[r2SCAN+U+rVV10] CdCl8Co2Cs in No. 2: distance to the convex hull = 78 meV/atom, crystallographic density D_x = 3.43 g/cc
[r2SCAN] AlF6La in No. 225: distance to the convex hull = 88 meV/atom, crystal binding energy relative to isolated atoms = 5.70 eV/atom, crystallographic density D_x = 3.27 g/cc